DFT results

With r2SCAN, we obtain for Ti4FeIr5 in P4/mmm, #123 an imaginary dielectric function ε2 (interband only) at 3 eV of 27 and an imaginary dielectric function ε2 (interband only) at 5 eV of 13.
Calculations on FeCo6 in C2/m with r2SCAN yield a B0 of 204 GPa.
With r2SCAN, we obtain for SrCu6Si2 in P4/mmm, #123 a B0 of 107 GPa.
With HSE06, we obtain for Pb2PtNpO6 in C2/m a calculated minimum direct band gap of 2.17 eV.
With r2SCAN+rVV10, we obtain for AlGeI in Cmcm, #63 a mdh* of 0.76 m_0, a hole effective density of states (Nv) at room temperature of 1.7e+19 cm⁻³ and an energy offset between the first and second valence bands of 1.11 eV.
With r2SCAN+SOC, we obtain for Fr2PdCl6 in Fm-3m, #225 a spin-orbit-induced spin splitting in the valence band of 0.00 meV, a valence-band spin-splitting strength αv of 0.00 eV Å, a conduction-band spin splitting of 0.00 meV and a SOC-induced spin-splitting parameter α (conduction band) of 0.00 eV Å.
Calculations on Sb4Al3P6As in R3m, #160 with r2SCAN yield a calculated bandgap of 0.00 eV.
With r2SCAN+rVV10, we obtain for CsFeScTe3 in P21/m a formation energy of -1.02 eV/atom.
With HSE06 with r2SCAN's spin-orbit shift, we obtain for TiNBr/WSeS bilayer a calculated band gap of the bottom layer of 1.90 eV and a calculated band gap of the top layer of 1.60 eV.
With r2SCAN+rVV10 and r2SCAN, we obtain for La3YS6 in R-3, #148 a Fröhlich coupling constant α for electrons of 3.38, an Eb (electron polaron) of 135 meV, an effective mass of the electron polaron of 9.2 m_0, a dimensionless Fröhlich hole–phonon coupling constant of 2.51, a stabilisation energy of the hole polaron of 98 meV and a hole polaron effective mass of 2.5 m_0.
With r2SCAN, we obtain for ScZr5Al3 in P63/mcm, #193 a ρλ along the worst axis of 27.2 ×10⁻¹⁶ Ω m² and a transport spin polarisation of -4 %.
Calculations on interstitial H in Y4Al2O9 in P21/c (in the growth that favours it most) with r2SCAN with HSE06 band edges yield a defect formation energy with EF halfway between the VBM and CBM of 0.70 eV.
Calculations on Bi(0001) bonded to orthorhombic perovskite-structured CaZrO3(001) with r2SCAN+rVV10 (remark: this method failed a lab check: a work of adhesion's change between two substrates) yield a reversible work per unit area to separate the interface into two free surfaces of 0.36 J/m2, a min(W_sep, 2γ_metal) of 0.36 J/m2 and a contact angle of 80 deg.
With GW (G0W0 from r2SCAN), we obtain for TeS in P1, #1 a calculated bandgap of 1.50 eV.
Calculations on Ti5Mn4Pd in P4/mmm, #123 with r2SCAN yield a Ti–Mn nearest-neighbor distance of 2.52 Å and a Ti–Pd nearest-neighbor distance of 2.74 Å.
Calculations on LaAgSe2 in P21/c, #14 (temperature: 300 K) with r2SCAN+rVV10 yield a 50% thermal conductivity accumulation frequency of 27 1/cm and a 90% thermal conductivity accumulation frequency of 101 1/cm.
Calculations on K2CrNp2S6 in C2/m, #12 with r2SCAN+rVV10 yield an atomic volume of 26.2 Å³/atom.
Calculations on an ultrathin sheet of GaB3N2P2 (uniaxial strain of -2% in the sheet plane, transverse to the shortest primitive vector) with GFN1-xTB (tight binding) yield a calculated bandgap of 1.42 eV.
Calculations on Y12Co6Sn in Im-3, #204 with r2SCAN yield a magnitude of the Co spin magnetic moment with spin-orbit coupling of 0.97 μ_B and a net spin moment with SOC of 0.55 μB per formula unit.
Calculations on La6Ir2Te3Se in C2/m with r2SCAN+rVV10 yield a density of electronic states at εF of 0.48 per eV per atom.
With r2SCAN, we obtain for CaCu6O8 in Fm-3m an equilibrium crystal shape (ECS) elongation of 1, an ECS flatness of 1, an average surface energy of the equilibrium crystal shape of 0.67 J/m2 and a formation energy ΔEf for a 5 nm crystallite of -0.958 eV/atom.
With HSE06+D3, we obtain for ordered Mg0.25Cd0.5Zn0.25Te in I-4, #82 an atomic volume of 31.5 Å³/atom.
Calculations on Zr53Ni30Hf17 metallic glass with r2SCAN (remark: a learned potential made the glass) yield a mass density (ρ) of 8.383 g/cm3, an average CN of 12.39, an average nearest-neighbor bond length of 3.011 Å and a formation energy per atom of -0.160 eV/atom.
Calculations on the neutral Al vacancy in Zr2Al4C5 in R-3m, #166 (Al-rich chemical potential, lattice site 6c, frac. coords. [0, 0, 0.09]) with r2SCAN yield an E_f of 3.20 eV.
With r2SCAN+rVV10 with HSE06 band edges, we obtain for Hf-site Fe in HfS2 (hafnium disulphide) in R-3m, #166 a number of unpaired spins in charge state +1 of 3, a number of unpaired spins in charge state 0 of 2, a number of unpaired spins in charge state -1 of 5 and a number of unpaired spins in charge state -2 of 4.
Calculations on ZnCuMo2O8 in P-1, #2 (at 8 GPa) with r2SCAN yield a net magnetization of 0.08 Bohr magnetons per atom.
With r2SCAN, we obtain for Mg4PtCu2 in R-3m a DOS at the Fermi level (SOC included) of 0.35 per eV per atom and a SOC-corrected cohesive energy of 3.12 eV/atom.
With r2SCAN, we obtain for Pt5P2 in C2/c, #15 a DOS at the Fermi level (SOC included) of 0.38 per eV per atom and a SOC-corrected cohesive energy of 5.06 eV/atom.
With r2SCAN+rVV10 with HSE06 band edges, we obtain for the orthorhombic SrSnO3(010)/rock-salt MgO(100) heterojunction a barrier height for holes going from the film to the substrate of -0.18 eV and a barrier height for electrons going from the substrate to the film of -3.30 eV.
Calculations on HfFe4As2 in P42/mnm with r2SCAN yield a Hf-5d N(EF) per eV per Hf atom of 0.42, a Fe-3d N(EF) per eV per Fe atom of 0.78, an As-4s N(EF) per eV per As atom of 0.017 and an As-4p N(EF) per eV per As atom of 0.12.
With r2SCAN, we obtain for Sc6Rh5Ag in Immm a formation energy of -0.91 eV/atom.
With r2SCAN, we obtain for Fe2Pd4Cu3 in C2/m a formation energy of -0.12 eV/atom.